compound	symmetry	functional	heat of formation [eV per atom]
GdRh2Si2 (gadolinium rhodium silicide)	#139	BLYP	-0.97
Na2Fe(SO4)F3	#11	r2SCAN+U	-2.28